Computed values

We ran MACE-MPA-0+D3(BJ) (machine-learned potential) on PbH3Br in #36 (remark: doubtful: it relaxed to a cell whose proportions differ from the given one's by over 8%) and found that its cell volume is 432.6 Å³ and its number of formula units Z is 4. We ran PET-OMAD-S (machine-learned potential) on copper antimony disulfide in #160 and found that its unit cell volume (hexagonal axes) is 255.3 Å³, its number of atoms in the cell is 12 and its volume per atom is 21.27 Å³. We ran r2SCAN+rVV10 on V4Nb2MoWTe16 in #38 and found that its unit cell volume is 1258 Å³ and its number of formula units Z is 2. When monoclinic lithium carbonate is calculated with r2SCANh, the unit cell volume (24 atoms) is 229.7 Å³ and the volume per atom is 9.570 Å³. When cesium copper tribromide in #139 is calculated with DFT (r2SCAN), the volume of the unit cell (20 atoms) is 618.7 Å³ and the volume per atom is 30.93 Å³. When SrSiB2O6 in #19 is calculated with DFT (r2SCAN), the unit cell volume (40 atoms) is 425.2 Å³. When Nb2CrCo3 in #194 is calculated with DFT (r2SCAN), the volume of the unit cell is 152.0 Å³ and the number of atoms in the cell is 12. When tetragonal calcium tungsten oxide is calculated with DFT (LDA), the unit-cell volume is 292.3 Å³ and the number of atoms in the cell is 24. When body-centered cubic elemental silver is calculated with DFT-PBE, the unit cell volume (2 atoms) is 36.01 Å³. We ran PET-OMat-S (machine-learned potential) on CrCo3Si4 in #146 and found that its cell volume V (hexagonal axes, 24 atoms) is 271.3 Å³. When layered perovskite Sr2MoO4 in #139 is calculated with DFT-PBEsol, the volume of the unit cell is 192.0 Å³ and the number of formula units Z is 2. We ran DFT-PBE on cadmium(II) chloride in #166 and found that its unit cell volume (hexagonal axes) is 266.5 Å³, its number of atoms in the cell is 9 and its volume per atom is 29.61 Å³. We ran DFT (r2SCAN) on GaAlNAs in P3m1 and found that its volume of the conventional unit cell (4 atoms) is 66.12 Å³ and its volume per atom is 16.53 Å³. When AlAs in Pa-3 is calculated with AM05, the unit cell volume is 335.1 Å³ and the number of atoms in the cell is 16. We ran DFT-PBEsol on AgMnO2 in R-3m and found that its volume of the conventional unit cell (hexagonal axes, 12 atoms) is 134.5 Å³ and its volume per atom is 11.21 Å³. We ran optB88-vdW on GeSSe in #46 and found that its unit cell volume is 334.1 Å³ and its number of formula units Z is 4. When Cs2MoBr6 in Fm-3m is calculated with PET-OMat-S (machine-learned potential), the cell volume (Z = 4) is 1364 Å³. We ran revTPSS on SnSi3 in #156 and found that its unit cell volume is 93.87 Å³ and its number of atoms in the cell is 4. When Ti3Si2 in #127 is calculated with DFT (r2SCAN), the volume of the conventional unit cell is 151.4 Å³, the number of atoms in the cell is 10 and the volume per atom is 15.14 Å³. When MoNi5 in P-62m is calculated with DFT-PBEsol, the unit cell volume is 66.48 Å³, the number of formula units Z is 1 and the volume per atom is 11.08 Å³. When ScInN2 in #123 is calculated with DFT-PBEsol, the cell volume (4 atoms) is 48.28 Å³. When SrZn2As2 in #164 is calculated with DFT-PBEsol, the conventional cell volume is 108.9 Å³ and the number of atoms in the cell is 5. We ran r2SCAN+D3(BJ) on C6Cl4S4 in #14 and found that its volume of the conventional unit cell is 557.4 Å³ and its number of formula units Z is 2. We ran DFT-PBEsol on HfWSn2O8 in #47 and found that its unit-cell volume (Z = 1) is 147.5 Å³.